Task: estimate the r2SCAN with HSE06 band edges result for the RhO2/SiGe(001) contact (remark: this method failed its lab check).
Answer: Schottky barrier Φ_n 0.75 eV and Schottky barrier Φ_p 0.28 eV

Q: What does r2SCAN+rVV10 with HSE06 band edges give for Fd-3m ZrMo2(110) on Pnma Ca2Si(011) (remark: this method failed a lab check: a barrier's change between two metals on one substrate)?
A: The Schottky barrier Φ_n is 0.30 eV and the Schottky barrier Φ_p is 0.38 eV.

Task: estimate the r2SCAN with HSE06 band edges result for the Sc/InGaP2(001) contact (remark: this method failed a lab check: a barrier's change between two contacts on one III–V crystal; this method failed a lab check: a barrier's change between two nitrides or other such compounds on Si or Ge).
Answer: Schottky barrier Φ_n 0.60 eV and Schottky barrier Φ_p 1.13 eV

Q: What does r2SCAN+rVV10 with HSE06 band edges give for the In(101)/La2SiO5(−101) interface?
A: The Schottky barrier Φ_n is 2.49 eV.

Task: estimate the r2SCAN+rVV10 with HSE06 band edges result for a film of Sb(01-15) on BaSrTi2O6(110) [perovskite (100)] (remark: this method failed a lab check: a barrier's change between two metals on one substrate).
Answer: Schottky barrier Φ_n 0.496 eV and Schottky barrier Φ_p 2.81 eV

Q: What does r2SCAN with HSE06 band edges give for the Mg5Ga2/BeTe(110) contact (remark: this method failed its lab check)?
A: The Schottky barrier Φ_n is 1.40 eV.

Q: What does r2SCAN with HSE06 band edges give for the Ca/AlGaAs2(001) contact (remark: this method failed a lab check: a barrier's change between two contacts on one III–V crystal; this method failed a lab check: a barrier's change between two nitrides or other such compounds on Si or Ge)?
A: The Schottky barrier Φ_n is 0.15 eV and the Schottky barrier Φ_p is 1.58 eV.

Task: estimate the r2SCAN+rVV10 with HSE06 band edges result for Im-3m Mo(110) on P-31m CaSb2O6(11-20) (remark: this method failed a lab check: a barrier's change between two metals on one substrate).
Answer: Schottky barrier Φ_n 0.43 eV and Schottky barrier Φ_p 4.37 eV

Q: What does r2SCAN+rVV10 with HSE06 band edges give for a film of TmIn3(111) on hexagonal BN(0001) (remark: this method failed a lab check: a barrier's change between two metals on one substrate; 4f levels left out)?
A: The Schottky barrier Φ_n is 2.43 eV and the Schottky barrier Φ_p is 3.08 eV.

Task: estimate the r2SCAN+rVV10 with HSE06 band edges result for Pmmn RuB2(001) on C2/m AlNbO4(20-1) (remark: this method failed a lab check: a barrier's change between two metals on one substrate).
Answer: Schottky barrier Φ_n 1.96 eV and Schottky barrier Φ_p 3.16 eV

Q: What does r2SCAN with HSE06 band edges give for the NbPtSi/β-Ga2O3(100) contact (remark: this method failed its lab check)?
A: The Schottky barrier Φ_n is 0.45 eV and the Schottky barrier Φ_p is 3.74 eV.

Task: estimate the r2SCAN+rVV10 with HSE06 band edges result for a film of Ti2O3(0001) on InSe(0001) (P6_3/mmc) (remark: this method failed a lab check: a barrier's change between two metals on one substrate).
Answer: Schottky barrier Φ_n -0.18 eV and Schottky barrier Φ_p 1.30 eV

Q: What does r2SCAN+rVV10 with HSE06 band edges give for a film of Al(110) on LaScO3(100) (remark: this method failed a lab check: a barrier's change between two metals on one substrate)?
A: The Schottky barrier Φ_n is 1.98 eV and the Schottky barrier Φ_p is 3.86 eV.

Task: estimate the r2SCAN with HSE06 band edges result for the VPd3/GaAs(001) contact (remark: this method failed its lab check).
Answer: Schottky barrier Φ_n 0.64 eV and Schottky barrier Φ_p 0.58 eV

Q: What does r2SCAN with HSE06 band edges give for the Pd3Pb/Si(110) contact (remark: this method failed its lab check)?
A: The Schottky barrier Φ_n is 0.61 eV and the Schottky barrier Φ_p is 0.51 eV.

Q: What does r2SCAN with HSE06 band edges give for the RhSn2/β-Ga2O3(001) contact (remark: this method failed its lab check)?
A: The Schottky barrier Φ_n is 0.61 eV and the Schottky barrier Φ_p is 3.57 eV.

Q: What does r2SCAN+rVV10 with HSE06 band edges give for Pm-3m RuAl(100) on F-43m GaP(100), fit 2 (remark: this method failed a lab check: a barrier's change between two metals on one substrate)?
A: The Schottky barrier Φ_n is 1.08 eV and the Schottky barrier Φ_p is 1.13 eV.

Q: What does r2SCAN with HSE06 band edges give for the Ta/CdS(0001) contact (remark: this method failed a lab check: a barrier's change between two contacts on one III–V crystal; this method failed a lab check: a barrier's change between two nitrides or other such compounds on Si or Ge)?
A: The Schottky barrier Φ_n is 0.02 eV and the Schottky barrier Φ_p is 2.14 eV.

Task: estimate the r2SCAN+rVV10 with HSE06 band edges result for a film of TiGa3(001) on TbN(100) (remark: this method failed a lab check: a barrier's change between two metals on one substrate; 4f levels left out).
Answer: Schottky barrier Φ_n -0.346 eV and Schottky barrier Φ_p 1.07 eV

Q: What does r2SCAN with hybrid band edges give for amorphous Lu0.6Ga0.4O1.5 on 4H-SiC (remark: a learned potential made the glass; this method failed a lab check: barrier for electrons)?
A: The conduction-edge offset (barrier for electrons) is 0.002 eV.

Task: estimate the r2SCAN with HSE06 band edges result for the Pd3Sn/AlN(000-1) contact (remark: this method failed its lab check).
Answer: Schottky barrier Φ_n 3.60 eV and Schottky barrier Φ_p 2.01 eV

Task: estimate the r2SCAN+rVV10 with HSE06 band edges result for a film of Cd(0001) on Be2C(111) (remark: this method failed a lab check: a barrier's change between two metals on one substrate).
Answer: Schottky barrier Φ_n 1.20 eV and Schottky barrier Φ_p 0.709 eV

Task: estimate the r2SCAN with HSE06 band edges result for the Hf3Si2/Si(001) contact, with interfacial Zr (remark: this method failed its lab check).
Answer: Schottky barrier Φ_n 0.22 eV and Schottky barrier Φ_p 0.90 eV

Q: What does r2SCAN+rVV10 with HSE06 band edges give for a film of NbGe2(10-10) on CdSnAs2(110) (remark: this method failed a lab check: a barrier's change between two metals on one substrate)?
A: The Schottky barrier Φ_n is -0.208 eV and the Schottky barrier Φ_p is 0.399 eV.

Q: What does r2SCAN with HSE06 band edges give for the Au3In/Si(001) contact (remark: this method failed its lab check)?
A: The Schottky barrier Φ_n is 0.71 eV and the Schottky barrier Φ_p is 0.40 eV.

Task: estimate the r2SCAN with HSE06 band edges result for the CaSi/AlGaSb2(001) contact (remark: this method failed a lab check: a barrier's change between two contacts on one III–V crystal; this method failed a lab check: a barrier's change between two nitrides or other such compounds on Si or Ge).
Answer: Schottky barrier Φ_n 0.25 eV and Schottky barrier Φ_p 0.60 eV

Q: What does r2SCAN+rVV10 with HSE06 band edges give for the Ir(111)/BAs(110) interface?
A: The Schottky barrier Φ_n is 1.59 eV.

Q: What does r2SCAN+rVV10 with HSE06 band edges give for monolayer GaTe in contact with HfTe2 (remark: this method failed a lab check: a barrier's change between two contacts, against spectra)?
A: The Schottky barrier Φ_n is 1.27 eV and the Schottky barrier Φ_p is 0.854 eV.

Task: estimate the r2SCAN+rVV10 with HSE06 band edges result for a film of Ni3Se2(10-11) on LiH(100) (remark: this method failed a lab check: a barrier's change between two metals on one substrate).
Answer: Schottky barrier Φ_n 2.07 eV and Schottky barrier Φ_p 1.89 eV

Task: estimate the r2SCAN with HSE06 band edges result for the PdTe/4H-SiC(000-1) contact (remark: this method failed its lab check).
Answer: Schottky barrier Φ_n 1.86 eV and Schottky barrier Φ_p 1.28 eV

Task: estimate the r2SCAN with HSE06 band edges result for the ZrIr2/SiGe(110) contact (remark: this method failed its lab check).
Answer: Schottky barrier Φ_n 0.56 eV and Schottky barrier Φ_p 0.47 eV

Task: estimate the r2SCAN with HSE06 band edges result for the TaB/AlGaN2(10-10) contact (remark: this method failed its lab check).
Answer: Schottky barrier Φ_n 1.67 eV and Schottky barrier Φ_p 2.52 eV